DFT results

monoclinic zirconium disulfide (ZrS₂) in C2/m was studied in r2SCAN + spin-orbit coupling, where its r2SCAN gap with SOC equals 1.30 eV. Measurements on ZrS2 (P-3m1) find a band gap of 1.82 eV.
rhombohedral barium strontium arsenide (BaSr₈As₆) in R-3 was studied in r2SCAN + spin-orbit coupling, where its r2SCAN gap with SOC equals 1.07 eV.
C3H2AgN3O3 in P21/c was studied in r2SCAN + spin-orbit coupling, where its r2SCAN gap with SOC equals 2.53 eV.
monoclinic magnesium tantalum oxide (Mg₃Ta₂O₈) in C2/c was studied in r2SCAN + spin-orbit coupling, where its r2SCAN gap with SOC equals 5.08 eV.
Within r2SCAN + spin-orbit coupling, monoclinic calcium pyroniobate (Ca₂Nb₂O₇) in C2/m is found to have a r2SCAN gap with SOC of 4.59 eV. Measurements on Ca2Nb2O7 (phase not stated) find a band gap of 4.3 eV (powder).
hexagonal sodium barium arsenide (NaBaAs) in P-62m was studied in r2SCAN + spin-orbit coupling, where its r2SCAN gap with SOC equals 1.17 eV.
rhombohedral strontium yttrium cobalt oxide (Sr₃YCoO₆) in R-3c was studied in r2SCAN + spin-orbit coupling, where its r2SCAN gap with SOC equals 2.25 eV.
monoclinic potassium cerium magnesium selenide (K₂CeMgSe₄) in P2/m was studied in r2SCAN + spin-orbit coupling, where its r2SCAN gap with SOC equals 0.90 eV.
Within r2SCAN + spin-orbit coupling, monoclinic indium sulfide (In₂S₅) in Cc is found to have a r2SCAN gap with SOC of 1.44 eV.
monoclinic lanthanum gallium tantalum oxide (La₆Ga₁₁TaO₂₈) in C2 was studied in r2SCAN + spin-orbit coupling, where its r2SCAN gap with SOC equals 4.23 eV.
Within r2SCAN + spin-orbit coupling, orthorhombic mercury thallium fluoride (Hg₂TlF) in Pmmn is found to have a r2SCAN gap with SOC of 0.21 eV.
Within r2SCAN + spin-orbit coupling, orthorhombic strontium cadmium oxide (SrCd₂O₃) in Immm is found to have a r2SCAN gap with SOC of 1.20 eV.
Within r2SCAN + spin-orbit coupling, Tl2SrTa2O7 in I4/mmm is found to have a r2SCAN gap with SOC of 2.28 eV.
triclinic C₁₁H₁₂ClN₃O in P-1 was studied in r2SCAN + spin-orbit coupling, where its r2SCAN gap with SOC equals 2.58 eV.
Within r2SCAN + spin-orbit coupling, CsNbS4 in C2/c is found to have a r2SCAN gap with SOC of 1.17 eV.
Within r2SCAN + spin-orbit coupling, rhombohedral Nb₃AsP₆O₂₄ in R3 is found to have a r2SCAN gap with SOC of 2.32 eV.
Within r2SCAN + spin-orbit coupling, C9H9F3N4O4 in P-1 is found to have a r2SCAN gap with SOC of 3.52 eV.